| crystal | symmetry | theory | result |
|---|---|---|---|
| calcium nickel zinc carbide CaNi₃ZnC | P6/mmm | r2SCAN meta-GGA | ρλ along the worst axis 29.7 ×10⁻¹⁶ Ω m² |
| Ti-Fe-Co-Ni compound TiFeCoNi | Pmmm | r2SCAN meta-GGA | ρλ along the worst axis 14.2 ×10⁻¹⁶ Ω m²; current spin polarisation P -45 % |
| Cu-Ag-In compound CuAgIn₂ | Amm2 | r2SCAN meta-GGA | ρλ along the worst axis 11.8 ×10⁻¹⁶ Ω m² |
| Sr-Y-Pd compound SrYPd₁₀ | Pmmm | r2SCAN meta-GGA | ρλ along the worst axis 18.9 ×10⁻¹⁶ Ω m² |
| La-Ag-Ga compound La₂AgGa₇ | P4mm | r2SCAN meta-GGA | ρλ along the worst axis 52.4 ×10⁻¹⁶ Ω m² |
| ordered ZrAs₀.₂P₀.₈ | Immm | r2SCAN meta-GGA | ρλ along the worst axis 13.6 ×10⁻¹⁶ Ω m² |
| iron hafnium antimonide Fe₂HfSb | P6₃/mmc | r2SCAN meta-GGA | ρλ along the worst axis 51.3 ×10⁻¹⁶ Ω m² |
| Pd5Pt4Al4 | I4/m | r2SCAN meta-GGA | ρλ along the worst axis 15.7 ×10⁻¹⁶ Ω m² |
| AgFe₂I₆Cl₂ | P3̄ | r²SCAN+U+rVV10 | ρλ along the worst axis 307 ×10⁻¹⁶ Ω m²; current spin polarisation P 100 % |
| Ca2Pd6Sn | C2/m | r2SCAN meta-GGA | ρλ along the worst axis 27.1 ×10⁻¹⁶ Ω m² |
| Fe-Co compound Fe₃Co | Cmmm | r2SCAN meta-GGA | ρλ along the worst axis 10.9 ×10⁻¹⁶ Ω m²; current spin polarisation P 66 % |
| Ca4Pd3Ge | Pmm2 | r2SCAN meta-GGA | ρλ along the worst axis 89.5 ×10⁻¹⁶ Ω m² |
| Tl₄PoSe₅ | I4/m | r²SCAN+rVV10 | ρλ along the worst axis 32.6 ×10⁻¹⁶ Ω m² |
| Y-Mn-Fe compound Y₂MnFe₂ | Pmmn | r2SCAN meta-GGA | ρλ along the worst axis 56.0 ×10⁻¹⁶ Ω m² |
| lanthanum cobalt rhodium boride La₂Co₂Rh₃B₄ | Fmmm | r2SCAN meta-GGA | ρλ along the worst axis 45.8 ×10⁻¹⁶ Ω m² |
| Ti-Mo-Ir compound Ti₃MoIr₂ | P4/mmm | r2SCAN meta-GGA | ρλ along the worst axis 26.8 ×10⁻¹⁶ Ω m² |
| Ca3MnN4 | Pmn21 | r2SCAN meta-GGA | ρλ along the worst axis 172 ×10⁻¹⁶ Ω m²; current spin polarisation P 100 % |
| Sc₄PS₃ | I4/mmm | r2SCAN meta-GGA | ρλ along the worst axis 31.3 ×10⁻¹⁶ Ω m² |
| hafnium zirconium carbide HfZr₄C₄ | I4/m | r2SCAN meta-GGA | ρλ along the worst axis 24.2 ×10⁻¹⁶ Ω m² |
| Sc-Cu-In compound Sc₆Cu₂In | Immm | r2SCAN meta-GGA | ρλ along the worst axis 57.0 ×10⁻¹⁶ Ω m²; current spin polarisation P 25 % |
| dichromium phosphide (Cr₂P) | Pnma | r2SCAN meta-GGA | ρλ along the worst axis 35.5 ×10⁻¹⁶ Ω m² |
| Gd-Mg-Cu-Al compound Gd₃Mg₃CuAl₂ | P6̄2m | r2SCAN meta-GGA | ρλ along the worst axis 76.9 ×10⁻¹⁶ Ω m² |
| HfRhSn | P-62c | r2SCAN meta-GGA | ρλ along the worst axis 86.5 ×10⁻¹⁶ Ω m² |
| Nb4FeGe | P4/mcc | r2SCAN meta-GGA | ρλ along the worst axis 27.6 ×10⁻¹⁶ Ω m² |
| ordered Sr₀.₅Ca₀.₅La | P4mm | r2SCAN meta-GGA | ρλ along the worst axis 42.7 ×10⁻¹⁶ Ω m² |
| Fe-Pt-Au compound FePtAu₂ | P4mm | r2SCAN meta-GGA | ρλ along the worst axis 13.6 ×10⁻¹⁶ Ω m²; current spin polarisation P 48 % |
| calcium lanthanum copper silicide CaLaCuSi₃ | Fmmm | r2SCAN meta-GGA | ρλ along the worst axis 41.7 ×10⁻¹⁶ Ω m² |
| Ag5ZnAl6 | Cmmm | r2SCAN meta-GGA | ρλ along the worst axis 9.55 ×10⁻¹⁶ Ω m² |
| lanthanum iridium silicide LaIr₅Si₂ | Immm | r2SCAN meta-GGA | ρλ along the worst axis 13.7 ×10⁻¹⁶ Ω m² |
| Sc2HfAg | P4/mmm | r2SCAN meta-GGA | ρλ along the worst axis 20.4 ×10⁻¹⁶ Ω m² |
| Fe-Ni-Pd compound FeNiPd₄ | Cmmm | r2SCAN meta-GGA | ρλ along the worst axis 13.6 ×10⁻¹⁶ Ω m²; current spin polarisation P 49 % |
| Sr-Au-In compound SrAu₃In₆ | P2₁/m | r2SCAN meta-GGA | ρλ along the worst axis 30.5 ×10⁻¹⁶ Ω m² |